Simulation summary

[RPBE] ruthenium sesquisilicide (Ru2Si3) in Pbcn: unit cell volume (40 atoms) = 565.6 Å³, volume per atom = 14.14 Å³
[r²SCAN+rVV10] FeBi2F8 in C2/m: unit cell volume = 314.2 Å³, number of formula units Z = 2
[r2SCAN] NdSiO in C2/m (remark: not the ground state): unit cell volume (12 atoms) = 226.1 Å³, volume per atom = 18.84 Å³
[r2SCAN] Lu2CuS4 in Fd-3m: unit cell volume = 1217 Å³, number of atoms in the cell = 56, volume per atom = 21.73 Å³
[r2SCAN] Mg4Rh3Zn in I4/mmm: unit cell volume = 241.8 Å³, number of formula units Z = 2
[OFR2] ScMnCo4 in F-43m: unit cell volume (24 atoms) = 300.4 Å³, volume per atom = 12.52 Å³
[GFN1-xTB (tight binding)] SnSi4C5 in I-4: unit cell volume = 231.7 Å³, number of formula units Z = 2, volume per atom = 11.59 Å³
[r²SCAN+rVV10] ZnAl2TaS6 in P3m1: unit cell volume = 194.1 Å³, number of formula units Z = 1
[r²SCAN+rVV10] Sr2Sb2O7 in Fd-3m: unit cell volume = 1179 Å³, number of atoms in the cell = 88
[r2SCAN] ScNiBN in P4/nmm: unit cell volume = 80.24 Å³, number of formula units Z = 2
[MACE-MPA-0 (machine-learned potential)] Nb6SnPb in Pm-3: unit cell volume = 153.3 Å³, number of formula units Z = 1, volume per atom = 19.16 Å³
[rVV10] Zn3P2S8 in P-4n2: unit cell volume = 564.5 Å³, number of formula units Z = 2, volume per atom = 21.71 Å³
[r2SCAN] Mg3Mo5Rh4 in P4/mmm: unit cell volume (12 atoms) = 181.7 Å³
[PBEsol] Fe7Mo6 mu phase (remark: doubtful): unit cell volume (hexagonal axes, 39 atoms) = 484.4 Å³, volume per atom = 12.42 Å³
[PBE] ordered Pt2Si0.5Ge2.5 in Imm2: unit cell volume (20 atoms) = 450.4 Å³, volume per atom = 22.52 Å³
[r2SCAN] Eu2Co(SO4)2(TeO3)2 in P-1: unit cell volume = 292.9 Å³, number of atoms in the cell = 21, volume per atom = 13.95 Å³
[r²SCAN+rVV10] BiAuCl4 in C2/c: unit cell volume (24 atoms) = 675.6 Å³
[r2SCAN] SrCaPd5As2 in P4/mmm: unit cell volume = 169.8 Å³, number of formula units Z = 1
[PBE] Au2I3 in R-3c: unit cell volume (hexagonal axes) = 1003 Å³, number of formula units Z = 6
[PBE] Ga3InN in Pm-3m: unit cell volume = 88.90 Å³, number of formula units Z = 1
[PBEsol] Nb2Cu in Fmmm: unit cell volume = 186.0 Å³, number of atoms in the cell = 12
[PBE] half-Heusler TiRuSb: unit cell volume = 233.3 Å³, number of formula units Z = 4, volume per atom = 19.44 Å³
[PBE+D4] Ga4AsP3 in P-43m: unit cell volume = 166.8 Å³, number of formula units Z = 1
[SevenNet-0+D3(BJ) (machine-learned potential)] InGa3As4 in Cc: unit cell volume = 775.1 Å³, number of formula units Z = 4